## trigonal Ag3PrBi2 (space group P-3m1, no. 164)
PBEsol results
remark: another spin order may be lower
magnetic moment: 2.13 μB/formula unit

## monoclinic Cr2PoTe2 (space group C2/c, no. 15)
r2SCAN results
net magnetic moment: 6.08 μB per formula unit

## rhombohedral Mn2PI (space group R-3m, no. 166)
PBEsol results
remark: not the ground state
total magnetic moment: 5.33 μB per formula unit

## BiCd2Cl7 (space group P21)
HSE06+D3 results
M_tot: 0.00 μB per formula unit

## tetragonal CaLaPrZn (space group I4/mmm, no. 139)
PBEsol+SOC results
remark: another spin order may be lower
net magnetic moment: 2.73 μB per formula unit

## hexagonal MoBr3 (space group P63/mcm, no. 193)
r2SCAN+U+rVV10 results
net magnetic moment: 0.00 μB per formula unit

## cubic Rb4MgMn3F12 (space group Im-3m, no. 229)
r2SCAN results
remark: another spin order may be lower
net moment: 5.0 μB/formula unit

## tetragonal Ir5CoAl4 (space group P4/mmm, no. 123)
HSE06 results
remark: other calculations of this phase find no net moment
net moment per formula unit: 2.64 μB

## hexagonal LaMgPd (space group P-62m, no. 189)
r2SCAN results
magnetic moment: 0.00 μB per formula unit

## monoclinic Al3NbO6 (space group P21/c, no. 14)
r2SCAN results
magnetic moment per formula unit: 0.00 μB

## cubic NaPd3H4 (space group P-43m, no. 215)
r2SCAN results
total magnetization per formula unit: 0.00 μB

## cubic Sr3Ni4Ge4 (space group I-43m, no. 217)
r2SCAN results
total spin moment per formula unit: 1.86 μB